First-principles data

formula & symmetry & theory & result \\
\hline
scandium rhodium silicide ScRh2Si2 & Fmmm, orthorhombic & DFT (r2SCAN) & conventional cell volume 307.7 Å³; number of atoms in the cell 20 \\
CsCl-type SrCd & - & MACE-MPA-0 (machine-learned potential) & conventional cell volume (Z = 1) 67.89 Å³ \\